Computed values

compound & symmetry & method & unit cell volume (10 atoms) [Å³] \\
\hline
barium platinum zinc germanide BaPtZn$_{2}$Ge & I4mm & DFT-r2SCAN & 211.5 \\